{"formula": "Rh2O3(II)-type ferric oxide", "xc": "DFT (PBEsol)", "remark": "other calculations of this phase find no net moment", "magnetic moment [μB per formula unit]": 2.0}
{"formula": "thortveitite-type manganese pyroarsenate", "xc": "r2SCAN+rVV10", "magnetic moment [μB per formula unit]": 0.00}
{"formula": "Pa₂LaO₆", "sg": "P3̄m1", "xc": "HSE06 hybrid DFT", "remark": "the magnetic order is undecided", "magnetic moment [μB per formula unit]": 1.00}
{"formula": "GaAgSeS", "sg": "I2₁2₁2₁", "xc": "DFT (PBE)", "magnetic moment [μB per formula unit]": 0.00}
{"formula": "LuFeC2", "sg": "Amm2", "xc": "r2SCAN meta-GGA", "magnetic moment [μB per formula unit]": 1.70}
{"formula": "KPb6TcS24", "sg": "Pm", "xc": "r2SCAN+rVV10", "remark": "the magnetic order is undecided", "magnetic moment [μB per formula unit]": 4.00}
{"formula": "K4BaNb5O15", "sg": "C2/m", "xc": "r2SCAN meta-GGA", "magnetic moment [μB per formula unit]": 0.00}
{"formula": "L12 Ni₃Cr", "xc": "r2SCAN meta-GGA", "magnetic moment [μB per formula unit]": 2.20}
{"formula": "Zn₃Li₄S₅", "sg": "I4̄m2", "xc": "r2SCAN meta-GGA", "magnetic moment [μB per formula unit]": 0.00}
{"formula": "Fe4CoAl5", "sg": "P4/mmm", "xc": "WC", "remark": "doubtful", "magnetic moment [μB per formula unit]": 0.10}
{"formula": "BaSr2SiO5", "sg": "I4/mcm", "xc": "r2SCAN meta-GGA", "magnetic moment [μB per formula unit]": 0.00}
{"formula": "aluminum arsenate (AlAsO₄)", "sg": "P1̄", "xc": "r2SCAN meta-GGA", "magnetic moment [μB per formula unit]": 0.00}